Calculated properties

Q: What does r²SCAN give for NbCrAlC (P6_3mc)?
A: The plasma frequency is 1.86 eV, the rms Fermi velocity is 2.29 ×10⁵ m/s, the resistivity times mean free path is 36.3 ×10⁻¹⁶ Ω m², the lowest plasma frequency is 1.35 eV, the highest plasma frequency is 2.06 eV and the resistivity times mean free path along best axis is 30.9 ×10⁻¹⁶ Ω m².

Q: What does r²SCAN give for Li4Ag4Al (I4/mmm)?
A: The plasma frequency is 6.06 eV, the rms Fermi velocity is 8.68 ×10⁵ m/s, the resistivity times mean free path is 12.3 ×10⁻¹⁶ Ω m², the lowest plasma frequency is 5.92 eV, the highest plasma frequency is 6.34 eV and the resistivity times mean free path along best axis is 10.5 ×10⁻¹⁶ Ω m².

Task: estimate the r²SCAN+rVV10 result for Rb2UPuSe6 (Fm-3m).
Answer: plasma frequency 0.66 eV, rms Fermi velocity 1.35 ×10⁵ m/s, resistivity times mean free path 207 ×10⁻¹⁶ Ω m² and spin polarisation of current 100 %

Q: What does r²SCAN give for Cu3InSe4 (I-42m)?
A: The plasma frequency is 3.55 eV, the rms Fermi velocity is 3.78 ×10⁵ m/s, the resistivity times mean free path is 16.5 ×10⁻¹⁶ Ω m², the lowest plasma frequency is 3.40 eV, the highest plasma frequency is 3.83 eV and the resistivity times mean free path along best axis is 14.3 ×10⁻¹⁶ Ω m².

Task: estimate the r²SCAN result for Y2NiPt3Ge4 (P-4m2).
Answer: plasma frequency 4.71 eV, rms Fermi velocity 5.00 ×10⁵ m/s, resistivity times mean free path 11.9 ×10⁻¹⁶ Ω m², lowest plasma frequency 4.09 eV, highest plasma frequency 4.99 eV and resistivity times mean free path along best axis 10.5 ×10⁻¹⁶ Ω m²

Task: estimate the r²SCAN result for Zr2TaNi (P4/mmm).
Answer: plasma frequency 3.80 eV, rms Fermi velocity 3.63 ×10⁵ m/s, resistivity times mean free path 13.8 ×10⁻¹⁶ Ω m², lowest plasma frequency 3.40 eV, highest plasma frequency 3.98 eV and resistivity times mean free path along best axis 12.6 ×10⁻¹⁶ Ω m²

Q: What does r²SCAN give for Ta5W4Mo (P4/mmm)?
A: The plasma frequency is 7.34 eV, the rms Fermi velocity is 6.65 ×10⁵ m/s, the resistivity times mean free path is 7.02 ×10⁻¹⁶ Ω m², the lowest plasma frequency is 6.56 eV, the highest plasma frequency is 7.70 eV and the resistivity times mean free path along best axis is 6.36 ×10⁻¹⁶ Ω m².

Q: What does r²SCAN give for Zr4NbAu3 (P4/mmm)?
A: The plasma frequency is 3.64 eV, the rms Fermi velocity is 3.25 ×10⁵ m/s, the resistivity times mean free path is 13.0 ×10⁻¹⁶ Ω m², the lowest plasma frequency is 2.66 eV, the highest plasma frequency is 4.04 eV and the resistivity times mean free path along best axis is 10.6 ×10⁻¹⁶ Ω m².

Task: estimate the r²SCAN result for Pd5AgGe2 (Immm).
Answer: plasma frequency 4.52 eV, rms Fermi velocity 5.95 ×10⁵ m/s, resistivity times mean free path 15.9 ×10⁻¹⁶ Ω m², lowest plasma frequency 4.11 eV, highest plasma frequency 4.79 eV and resistivity times mean free path along best axis 13.5 ×10⁻¹⁶ Ω m²

Q: What does r²SCAN+rVV10 give for Ba7SrPt3 (Cm)?
A: The plasma frequency is 1.77 eV, the rms Fermi velocity is 3.12 ×10⁵ m/s, the resistivity times mean free path is 54.0 ×10⁻¹⁶ Ω m², the lowest plasma frequency is 1.59 eV, the highest plasma frequency is 1.91 eV and the resistivity times mean free path along best axis is 48.2 ×10⁻¹⁶ Ω m².

Task: estimate the r²SCAN+rVV10 result for YScBiTe (R3m).
Answer: plasma frequency 2.18 eV, rms Fermi velocity 3.83 ×10⁵ m/s, resistivity times mean free path 41.3 ×10⁻¹⁶ Ω m², lowest plasma frequency 1.69 eV, highest plasma frequency 2.39 eV and resistivity times mean free path along best axis 34.5 ×10⁻¹⁶ Ω m²

Task: estimate the r²SCAN result for RhPtGa (Pnma).
Answer: plasma frequency 3.26 eV, rms Fermi velocity 3.53 ×10⁵ m/s, resistivity times mean free path 18.4 ×10⁻¹⁶ Ω m², lowest plasma frequency 2.69 eV, highest plasma frequency 3.92 eV and resistivity times mean free path along best axis 14.5 ×10⁻¹⁶ Ω m²